At the DFT-r2SCAN level, monoclinic MgKCsBr4 (P21/m) shows an E_g (r2SCAN, no SOC) of 4.92 eV. At the DFT-r2SCAN level, monoclinic KGeH (P21/m) shows an E_g (r2SCAN, no SOC) of 0.86 eV. At the DFT-r2SCAN level, K3La2InS6 (C2/m) shows an E_g (r2SCAN, no SOC) of 2.42 eV. According to DFT-r2SCAN, monoclinic Sn2Cd2SbP3 (C2) has an E_g (r2SCAN, no SOC) of 0.48 eV. At the DFT-r2SCAN level, orthorhombic BiCa2BaNa3Sb2 (Amm2) shows an E_g (r2SCAN, no SOC) of 1.13 eV. At the DFT-r2SCAN level, monoclinic ScKH2As2O8 (C2/c) shows an E_g (r2SCAN, no SOC) of 4.93 eV. At the DFT-r2SCAN level, Na2SnSi2O7 (P-1) shows an E_g (r2SCAN, no SOC) of 4.51 eV. According to DFT-r2SCAN, CaSbF5 (C2/c) has an E_g (r2SCAN, no SOC) of 3.19 eV. According to DFT-r2SCAN, monoclinic Al2AgTe3I (Cm) has an E_g (r2SCAN, no SOC) of 1.64 eV. According to DFT-r2SCAN, rhombohedral ScTlK2F6 (R-3) has an E_g (r2SCAN, no SOC) of 5.29 eV. At the DFT-r2SCAN level, trigonal YbCa2Sb2 (P-3m1) shows an E_g (r2SCAN, no SOC) of 0.14 eV. At the DFT-r2SCAN level, rhombohedral Be2YRbCl8 (R-3) shows an E_g (r2SCAN, no SOC) of 4.36 eV. According to DFT-r2SCAN, CsTlO2 (R-3m) has an E_g (r2SCAN, no SOC) of 1.40 eV. At the DFT-r2SCAN level, Sr2ZnSbAs (Cmc21) shows an E_g (r2SCAN, no SOC) of 0.45 eV. At the DFT-r2SCAN level, rhombohedral Li2CaC2O6 (R-3) shows an E_g (r2SCAN, no SOC) of 5.21 eV. According to DFT-r2SCAN, Al2CS (P-4m2) has an E_g (r2SCAN, no SOC) of 0.80 eV.